Task: estimate the GGA-PBE result for Ge$_9$Si (space group No. 44).
Answer: volume of the conventional unit cell 472.6 Å³ and number of formula units Z 2

Task: estimate the MACE-MPA-0 (machine-learned potential) result for La2Au4AgSn (space group R-3m).
Answer: volume of the conventional unit cell (hexagonal axes) 566.5 Å³ and number of atoms in the cell 24